Simulation summary

Hf2Zr2Nb2C3N3 (Pm) by PET-OMat-S (machine-learned potential) → unit cell volume 143.4 Å³, number of atoms in the cell 12
gamma-Cu3Sn (Fm-3m) by MACE-MPA-0 (machine-learned potential) → cell volume V 232.3 Å³, number of atoms in the cell 16
tetragonal zirconia by PBEsol → unit cell volume 66.55 Å³, number of formula units Z 2
ZrVSe2 (P21/m) by r²SCAN → cell volume V 155.3 Å³, number of atoms in the cell 8, volume per atom 19.41 Å³
Na4Ni3Pd3 (Cm) by HSE06 (remark: doubtful) → unit cell volume (20 atoms) 397.8 Å³
LuTc2 Laves phase by r²SCAN → unit-cell volume 211.4 Å³, number of atoms in the cell 12
CuNiFeKrS4 (P1) by r2SCAN+rVV10 → volume of the unit cell 1576 Å³, number of atoms in the cell 80
Pd2AgSe (Cmcm) by r²SCAN → volume of the conventional unit cell 268.8 Å³, number of formula units Z 4